At the r²SCAN level, TiRuAl2 [P-6m2, hexagonal] shows a unit cell volume (Z = 1) of 60.66 Å³.
At the PET-OMAD-S (machine-learned potential) level, Cd3Zn3TeS2Se3 [P31m, trigonal] shows a unit cell volume (Z = 1) of 299.0 Å³.
According to r²SCAN, In3Ga2P2As3 [R3m, rhombohedral] has a unit-cell volume (hexagonal axes) of 752.6 Å³, a number of formula units Z of 3 and a volume per atom of 25.09 Å³.
At the HSE level, LaAuS2 [Pnnm] shows a cell volume of 206.0 Å³ and a number of atoms in the cell of 8.